* Ba2Mn3FeGe4 (space group P42/nnm): r2SCAN largest local moment 3.93 μ_B, saturation magnetisation μ_0M_s 0.00 T, magnitude of the spin polarisation of the Fermi-level density of states 0.0 %, FM stabilisation energy against the most favourable competing order -102 meV per magnetic atom
* monoclinic B$_4$C$_4$Lu$_6$O$_{22}$ (space group P2$_1$/c): r2SCAN (remark: without LO-TO splitting) highest phonon wavenumber at q = 0 (without LO–TO splitting) 1700 cm^-1
* orthorhombic Bi$_3$F$_6$N (space group Pbcm): r²SCAN+rVV10 net magnetization 0.00 Bohr magnetons per atom
* hexagonal CsMo$_3$S$_3$ (space group P6$_3$/m), wavelength: 633, thickness: 10: PBE CIE 1976 colour parameter b* -5, CIELAB chroma 7, solar-weighted absorptance of a planar surface 64 %, visible light transmission (VLT) at 10 nm film thickness 33 %, bandwidth of hyperbolic dispersion 0.40 eV, reflectance difference between polarizations at 633 nm 16 points
* LiLaCu2O5 (space group P-1): r²SCAN+rVV10 density ρ 5.11 g cm⁻³, signed distance to the hull of all other phases (positive above) 184 meV per atom, atomization energy per atom 4.85 eV per atom
* cubic ordered CaBr$_{0.5}$Cl$_{1.5}$ (space group Pn$\bar{3}$m): r²SCAN+rVV10 E$_f$ -2.61 eV per atom
* orthorhombic InPb$_2$Yb$_2$ (space group Cmmm): a learned potential, quasi-harmonic to first order, on a structure that the potential relaxed and DFT didn't average linear thermal expansion coefficient at 300 K (machine-learning potential) 25.8 ppm/°C, average Grüneisen parameter at 300 K from a machine-learning potential 1.97, α$_V$ K$_T$ (300 K, ML potential) 2.97 MPa/K, α$_a$(300 K) from a machine-learned interatomic potential 40.9 ppm/°C, linear thermal expansion coefficient along the b axis at 300 K from a machine-learned potential 30.5 ppm/°C, axial thermal expansivity (1/c)(dc/dT) at 300 K from an ML potential 6.0 ppm/°C
* rhombohedral NaSnTe$_2$ (space group R$\bar{3}$m): PBE net magnetization 0.00 Bohr magnetons per atom
* rock salt CNb (space group Fm$\bar{3}$m): PBEsol C$_{44}$ 172.9 GPa, VRH Poisson's ratio 0.227, longitudinal sound speed in the polycrystalline material 8.765 km/s, v$_t$ (polycrystal) 5.209 km/s, elastic Debye temperature θ$_D$ 772.3 K [lab value: C44 150 GPa (rock salt, single crystal), Poisson's ratio 0.21 (fcc), Debye temperature 742 K (from elastic constants, per gram-atom of alloy)]
* hexagonal CW, +1% (0001) biaxial strain: SevenNet-0 (machine-learned potential) lowest ω$_{opt}$(Γ) (< 0 if imaginary) 393.6 cm^-1
* ZrRuSb (space group P63mc): r2SCAN computed band-gap energy 0.00 eV
* LiCoVO4 (space group Imma): r²SCAN+U+rVV10 density ρ 4.31 g cm⁻³, signed distance to the hull of all other phases (positive above) -7 meV per atom [lab value: LiCoVO4 (spinel, Fd-3m): density 4.24 g/cm³ (powder, X-ray density, X-ray diffraction)]